## monoclinic C10H10N2S6Zn (C2/c)
r2SCAN+rVV10 results
valence-band hole effective mass at an angle of 8° to a: 6.3 m_e
hole eff. mass (b direction): 14 m_e
m_h at 8° to the (001) plane normal: 14 m_e

## trigonal HgNpSnCl6 (P312)
r2SCAN+rVV10 results
basal-plane hole effective mass: 2.2 m_e
m_h* (∥ c): 1.9 m_e

## La3Cr2AmV2O12 (P2)
r2SCAN+U results
valence-band hole effective mass at an angle of 12° to a: 4.2 m_e
m_h at 12° to the (001) plane normal: 14 m_e

## monoclinic CaSn2Br6 (C2/m)
r2SCAN+rVV10 results
hole eff. mass (b direction): 0.73 m_e
valence-band hole effective mass at an angle of 2° to a: 0.98 m_e
m_h at 2° to the (001) plane normal: 12 m_e

## monoclinic Co(C10H8N2)(C2O4) (C2)
r2SCAN+rVV10 results
hole eff. mass (b direction): 1.7 m_e

## orthorhombic K2TiGeS5 (Cmc21)
r2SCAN+rVV10 results
hole mass along the a-axis: 0.41 m_e
m_h* (∥ c): 8.5 m_e

## triclinic NaV4O10 (P-1)
r2SCAN+U results
valence-band hole effective mass at an angle of 2° to a: 12 m_e
hole effective mass m_h* at 10° from the b* axis: 28 m_e

## triclinic K2Mg(SO4)2·2H2O (P-1)
DFT-r2SCAN results
valence-band hole effective mass at an angle of 13° to a: 4.0 m_e
m_h at 13° to the (001) plane normal: 8.9 m_e
effective mass of holes at 17° to the b-axis: 30 m_e

## trigonal RbHgIrF6 (P312)
DFT-r2SCAN results
basal-plane hole effective mass: 28 m_e

## orthorhombic LaMg2MnN4 (Pmn21)
DFT-r2SCAN results
hole eff. mass (b direction): 1.9 m_e
m_h* (∥ c): 3.5 m_e
hole mass along the a-axis: 4.2 m_e

## monoclinic Bi2CuSbO6 (P21/c)
DFT-r2SCAN results
hole effective mass m_h* at 19° from the (100) normal: 6.0 m_e
hole eff. mass (b direction): 7.9 m_e
effective mass of holes at 19° to the c-axis: 7.9 m_e

## monoclinic Na2Ti9O19 (C2/m)
DFT-r2SCAN results
hole eff. mass (b direction): 2.4 m_e